Compound & Symmetry & Theory & Result \\
\hline
La$_{2}$MgPt$_{3}$Ga$_{4}$ & P-4m2 & DFT (r2SCAN) & (ρλ)_max (worst transport axis) 40.7 ×10⁻¹⁶ Ω m² \\
Cr4Fe & C2/m & DFT (r2SCAN) & (ρλ)_max (worst transport axis) 343 ×10⁻¹⁶ Ω m² \\
Ba3AuIn & Fmmm & DFT (r2SCAN) & (ρλ)_max (worst transport axis) 49.6 ×10⁻¹⁶ Ω m² \\
GaHfS & P4/nmm & DFT (r2SCAN) & (ρλ)_max (worst transport axis) 93.0 ×10⁻¹⁶ Ω m² \\
CrRh$_{6}$Al$_{5}$ & Immm & DFT (r2SCAN) & (ρλ)_max (worst transport axis) 41.6 ×10⁻¹⁶ Ω m² \\
MgPd$_{5}$Pt$_{2}$ & Pbam & DFT (r2SCAN) & (ρλ)_max (worst transport axis) 11.0 ×10⁻¹⁶ Ω m² \\
Pd$_{14}$SbAs & Amm2 & DFT (r2SCAN) & (ρλ)_max (worst transport axis) 15.1 ×10⁻¹⁶ Ω m² \\
ScCo$_{5}$Zn$_{7}$ & Imm2 & DFT (r2SCAN) & (ρλ)_max (worst transport axis) 21.7 ×10⁻¹⁶ Ω m²; degree of transport spin polarisation 76 % \\
Ti$_{5}$CuZn$_{2}$ & I4/mmm & DFT (r2SCAN) & (ρλ)_max (worst transport axis) 86.2 ×10⁻¹⁶ Ω m² \\
SrMgAg$_{2}$Sn$_{2}$ & P-3m1 & DFT (r2SCAN) & (ρλ)_max (worst transport axis) 21.2 ×10⁻¹⁶ Ω m² \\
NiRu$_{2}$Ir$_{9}$ & P4/mmm & DFT (r2SCAN) & (ρλ)_max (worst transport axis) 12.4 ×10⁻¹⁶ Ω m²; degree of transport spin polarisation -12 % \\
Ta$_{5}$W & P4/mmm & DFT (r2SCAN) & (ρλ)_max (worst transport axis) 10.4 ×10⁻¹⁶ Ω m² \\
LuNiGe$_{2}$ & Immm & DFT (r2SCAN) & (ρλ)_max (worst transport axis) 29.7 ×10⁻¹⁶ Ω m² \\
PbV4Se8 & C2/m & DFT (r2SCAN) & (ρλ)_max (worst transport axis) 647 ×10⁻¹⁶ Ω m²; degree of transport spin polarisation 94 % \\
LaRhPt2 & R-3m & DFT (r2SCAN) & (ρλ)_max (worst transport axis) 21.1 ×10⁻¹⁶ Ω m² \\
La2IrPd & Amm2 & DFT (r2SCAN) & (ρλ)_max (worst transport axis) 19.2 ×10⁻¹⁶ Ω m² \\